Mo2As3 [C2/m] (no spin) was studied in r2SCAN+rVV10, where its mass per unit volume equals 7.49 g/cm^3, its E_coh equals 4.38 eV/atom and its electronic density of states at the Fermi level N(EF) equals 0.277 per eV per atom.
Within r2SCAN, ZnRuCa4 [C2/c] is found to have a mass per unit volume of 3.09 g/cm^3.
non-crystalline Si27.4B4.8Al4.4O53.3N10.2 was studied in r2SCAN+rVV10 (remark: a learned potential made the glass), where its mass density ρm equals 2.289 g/cm^3, its elastic modulus equals 79.793 GPa, its mean coordination of the cations equals 3.864, its average bond distance equals 1.636 Å and its E_form equals -2.562 eV/atom.
Within r2SCAN+rVV10, non-crystalline hafnium aluminum silicon titanium oxide (Hf0.55Al0.25Si0.13Ti0.07O1.875) (remark: a learned potential made the glass) is found to have a dens. of 6.86 g/cm^3.
non-crystalline (Al0.66Sc0.34)2O3 was studied in r2SCAN+rVV10 (remark: a learned potential made the glass), where its mass density ρm equals 3.408 g/cm^3, its elastic modulus equals 142.973 GPa, its mean coordination of the cations equals 5.033, its average bond distance equals 1.926 Å and its E_form equals -3.426 eV/atom.
RhHf7V7W5O48 [P1] was studied in r2SCAN, where its mass per unit volume equals 4.79 g/cm^3, its formation energy with respect to competing phases equals 16 meV per atom and its E_coh equals 6.59 eV/atom.
CuIn2S4 [I-4] was studied in r2SCAN (remark: elastically unstable), where its mass per unit volume equals 4.27 g/cm^3.
Ga3IrCa [I4mm] was studied in r2SCAN, where its mass per unit volume equals 7.618 g/cm^3, its mean distance to the closest neighbouring atom equals 2.593 Å, its unit cell dimension a equals 4.256 Å, its length of lattice vector c equals 10.62 Å and its mean distance between the Ga site and its first-shell neighbors equals 2.463 Å.
non-crystalline aluminum lanthanum boron silicon oxide (Al0.46La0.24B0.16Si0.14O1.57) was studied in r2SCAN+rVV10 (remark: a learned potential made the glass), where its dens. equals 3.86 g/cm^3.
Within r2SCAN+U, CrHoO4Br [C2/m] is found to have a mass per unit volume of 5.26 g/cm^3 and a formation energy with respect to competing phases of 33 meV per atom.
Fe4CaO6 [Cmcm] was studied in r2SCAN, where its mass per unit volume equals 5.21 g/cm^3, its formation energy with respect to competing phases equals 37 meV per atom and its E_coh equals 5.30 eV/atom.
Ga3OBr5 [P-1] was studied in r2SCAN+rVV10, where its mass per unit volume equals 4.00 g/cm^3, its formation energy with respect to competing phases equals 32 meV per atom and its E_coh equals 3.21 eV/atom.
Within r2SCAN, LaCuAuGe2 [I-4m2] is found to have a mass per unit volume of 9.26 g/cm^3.
Ga4STe5 [C2/m] was studied in PBEsol, where its mass per unit volume equals 6.429 g/cm^3, its mean distance to the closest neighbouring atom equals 2.692 Å, its unit cell dimension a equals 16.85 Å, its length of lattice vector b equals 3.921 Å, its length of lattice vector c equals 7.751 Å and its cell angle beta (conventional cell) equals 106.8 °.
Within r2SCAN, amorphous Fe80P11Co9 (remark: a learned potential made the glass) is found to have a mass density ρm of 7.423 g/cm^3, an average coordination number Z of 12.45, an average bond distance of 2.577 Å and an E_form of -0.015 eV/atom.
Sc3ZrPt2 [P4/mmm] was studied in r2SCAN, where its mass per unit volume equals 8.714 g/cm^3, its mean distance to the closest neighbouring atom equals 2.892 Å, its unit cell dimension a equals 3.333 Å, its length of lattice vector c equals 10.57 Å and its mean distance between the platinum site and the 13 closest atoms equals 3.012 Å.